## Ir$_3$RuLa$_2$As$_4$ in No. 115
r2SCAN meta-GGA results
plasma frequency: 3.21 eV
root-mean-square Fermi velocity: 4.39 ×10⁵ m/s
ρλ: 21.9 ×10⁻¹⁶ Ω m²
minimum plasma frequency: 2.18 eV
ω$_p$,max: 3.62 eV
electrical resistivity times electron mean free path (ρ·λ) for transport along the best axis: 17.2 ×10⁻¹⁶ Ω m²